formula	symmetry	theory	remark	result
CuRh2	P-3m1, #164	r2SCAN	-	cell volume V (3 atoms) 39.42 Å³
K3BiAs6Se12	P-3, #147	r2SCAN+rVV10	-	cell volume (22 atoms) 627.7 Å³; volume per atom 28.53 Å³
CuPSe	Pnma	r2SCAN	-	volume of the unit cell 232.1 Å³; number of formula units Z 4
NbHf3C4	Pmmm, #47	PBEsol	-	unit-cell volume (8 atoms) 95.05 Å³
Sc3Ni2Pt	P-3m1, #164	LDA	-	cell volume V 92.60 Å³; number of formula units Z 1
CuAu-ordered InGaSb2	P-4m2, #115	PBE	-	conventional cell volume 132.2 Å³; number of formula units Z 1; volume per atom 33.04 Å³
YIn3GaN5	R3m, #160	PBEsol	-	conventional cell volume (hexagonal axes) 453.6 Å³; number of atoms in the cell 30
Y8Pd	P-62m, #189	PBEsol	-	volume of the conventional unit cell (Z = 1) 257.9 Å³
Ge3Sn	Fm-3m, #225	PBEsol	-	unit cell volume 325.1 Å³; number of formula units Z 4
Co5IrCu2Al6	Pm	r2SCAN	doubtful	cell volume (Z = 1) 179.7 Å³
Mn2RhIr	I4/mmm, #139	r2SCAN	-	volume of the unit cell (8 atoms) 108.4 Å³
NbVIr6	Fm-3m	PBE	-	cell volume V (Z = 4) 466.5 Å³; volume per atom 14.58 Å³